DFT results

Ba1 Mo2 O14 P4 (space group C2/c); r²SCAN+U; percent change in lattice parameter a per 1% change in volume 0.17; relative change in lattice constant b (%) for a volume expansion of 1% 0.41; Δc/c (%) per 1% ΔV/V 0.46
ε-molybdenum trioxide; r²SCAN+rVV10; percent change in lattice parameter a per 1% change in volume 0.12; relative change in lattice constant b (%) for a volume expansion of 1% 0.00; Δc/c (%) per 1% ΔV/V 0.85
gamma-tantalum oxynitride; r²SCAN; percent change in lattice parameter a per 1% change in volume 0.37; relative change in lattice constant b (%) for a volume expansion of 1% 0.31; Δc/c (%) per 1% ΔV/V 0.30
cesium hexachlorotungstate(V) (CsWCl₆) (space group C2/c); r²SCAN+U+rVV10; percent change in lattice parameter a per 1% change in volume 0.27; relative change in lattice constant b (%) for a volume expansion of 1% 0.41; Δc/c (%) per 1% ΔV/V 0.33
indium(I) iodide (InI) (space group Cmcm); r²SCAN+rVV10; percent change in lattice parameter a per 1% change in volume 0.22; relative change in lattice constant b (%) for a volume expansion of 1% 0.35; Δc/c (%) per 1% ΔV/V 0.43
As1 In2 Sb1 (space group P4̄m2); r²SCAN+rVV10; percent change in lattice parameter a per 1% change in volume 0.34; Δc/c (%) per 1% ΔV/V 0.33
Ga3 Zr2 (space group Fdd2); r²SCAN; percent change in lattice parameter a per 1% change in volume 0.33; relative change in lattice constant b (%) for a volume expansion of 1% 0.31; Δc/c (%) per 1% ΔV/V 0.35
tetradymite (Bi2Te2S) (space group R-3m); r²SCAN+rVV10; percent change in lattice parameter a per 1% change in volume 0.15; Δc/c (%) per 1% ΔV/V 0.70
iron tellurate (Fe₂TeO₆) (space group P4₂/mnm); r²SCAN+U; percent change in lattice parameter a per 1% change in volume 0.40; Δc/c (%) per 1% ΔV/V 0.21
InBF4 (space group Pnma); r²SCAN; percent change in lattice parameter a per 1% change in volume 0.17; relative change in lattice constant b (%) for a volume expansion of 1% 0.34; Δc/c (%) per 1% ΔV/V 0.49
Fe2(HPO3)3 (space group P63/m); r²SCAN+U; percent change in lattice parameter a per 1% change in volume 0.46; Δc/c (%) per 1% ΔV/V 0.08
beta-potassium silanide; r²SCAN; percent change in lattice parameter a per 1% change in volume 0.28; relative change in lattice constant b (%) for a volume expansion of 1% 0.41; Δc/c (%) per 1% ΔV/V 0.31
Ga3O3(PO4) (space group R3m); r²SCAN; percent change in lattice parameter a per 1% change in volume 0.39; Δc/c (%) per 1% ΔV/V 0.23
CdC2H3PO3·H2O (space group Pmn21); r²SCAN+rVV10; percent change in lattice parameter a per 1% change in volume 0.23; relative change in lattice constant b (%) for a volume expansion of 1% 0.63; Δc/c (%) per 1% ΔV/V 0.14